Task: estimate the r²SCAN result for Ra2OsO5 (space group P4/mmm).
Answer: density 8.32 g/cm^3 and atomisation energy per atom 5.29 eV/atom

Q: What does GGA-PBEsol give for LuTl3 (space group Pm-3m)?
A: The Hill shear modulus is 16.78 GPa, the polycrystalline Young's modulus (Hill) is 45.80 GPa, the single-crystal elastic constant C11 is 71.80 GPa, the single-crystal elastic constant C12 is 48.74 GPa, the single-crystal elastic constant C44 is 21.58 GPa and the Poisson's ratio (Voigt–Reuss–Hill average) is 0.365.